Calculated properties

| compound | symmetry | method | intrinsic S at T = 600 K (DOS scattering model) [uV/K] | intrinsic S at T = 900 K (DOS scattering model) [uV/K] |
|---|---|---|---|---|
| Hg3ZnS4 | P-43m, cubic | HSE06 with spin–orbit coupling | -818 | -529 |